First-principles data

Bi2Eu2Ba2O [I4/mmm, No. 139] was studied in r2SCAN+rVV10, where its energy above hull (E_hull) equals 0.0 meV per atom, its energy of cohesion equals 4.24 eV per atom, its DOS at E_F equals 0.07 per eV per atom, its Sommerfeld parameter γ from the bare DOS at E_F equals 1.12 mJ/(mol K²), its theoretical density equals 7.38 g cm⁻³ and its formation energy with SOC equals -1.775 eV per atom. Ni4Cu3Co [P4/mmm, No. 123] was studied in PBEsol+DMFT, where its electronic specific heat coefficient C_el/T equals 97.60 mJ/(mol K²). RuB [P63/mmc, No. 194] was studied in PBEsol+DMFT, where its electronic specific heat coefficient C_el/T equals 1.324 mJ/(mol K²). Within DFT (PBEsol), Ti2HfN [Cmmm, No. 65] is found to have a lowest optical phonon frequency at Γ (imaginary shown as negative) of 152.0 cm-1, a mean linear thermal expansivity at 300 K of 5.807 ×10⁻⁶ K⁻¹, a Grüneisen γ(300 K) of 1.138, a heat capacity at constant pressure (300 K) of 83.88 J/(mol K) and a standard entropy at 298.15 K of 92.84 J/(mol K).